DFT results

tetragonal Ir₂BaP₂ (103) surface (space group No. 139), outermost layer Ir, subsurface P by r²SCAN → work function 3.8 eV